* chalcopyrite BeGeAs2: r2SCAN band gap's slope at 300 K (by vibrations at a fixed lattice) -0.30 meV/K, band gap's zero point shift (by vibrations at a fixed lattice) -62 meV, band gap's shift at 300 K (by vibrations at a fixed lattice) -120 meV
* ZnAl2GeN4 [I-42m, tetragonal]: r2SCAN band gap's slope at 300 K (by vibrations at a fixed lattice) -0.37 meV/K, band gap's zero point shift (by vibrations at a fixed lattice) -282 meV, band gap's shift at 300 K (by vibrations at a fixed lattice) -338 meV
* SrCaZnAs2 [Cmc2_1, orthorhombic]: r2SCAN band gap's slope at 300 K -0.09 meV/K, band gap's zero point shift -43 meV, band gap's shift at 300 K -59 meV, band gap's change from 0 to 300 K -16 meV, mean electronic permittivity 9.10
* Ca2TiO4 [Pnma, orthorhombic]: r2SCAN band gap's slope at 300 K (by vibrations at a fixed lattice) -0.67 meV/K, band gap's zero point shift (by vibrations at a fixed lattice) -545 meV, band gap's shift at 300 K (by vibrations at a fixed lattice) -647 meV
* Y3GaO6 [Cmc2_1, orthorhombic]: r2SCAN band gap's slope at 300 K -0.91 meV/K, band gap's zero point shift -541 meV, band gap's shift at 300 K -690 meV, band gap's change from 0 to 300 K -149 meV, mean electronic permittivity 3.80
* ferroelectric orthorhombic ZrO2: r2SCAN band gap's slope at 300 K (by thermal expansion) -0.03 meV/K, band gap's zero point shift (by thermal expansion) -14 meV, band gap's shift at 300 K (by thermal expansion) -18 meV
* Sr6GaN5 [P6_3/mcm, hexagonal]: r2SCAN band gap's slope at 300 K (by thermal expansion) 0.06 meV/K, band gap's zero point shift (by thermal expansion) 10 meV, band gap's shift at 300 K (by thermal expansion) 22 meV
* wurtz-kesterite Ag2ZnSiS4: r2SCAN band gap's slope at 300 K (by thermal expansion) -0.07 meV/K, band gap's zero point shift (by thermal expansion) -20 meV, band gap's shift at 300 K (by thermal expansion) -30 meV
* aluminate sodalite Cd4Al6O12Te: r2SCAN band gap's slope at 300 K -1.01 meV/K, band gap's zero point shift -494 meV, band gap's shift at 300 K -686 meV, band gap's change from 0 to 300 K -192 meV, mean electronic permittivity 3.30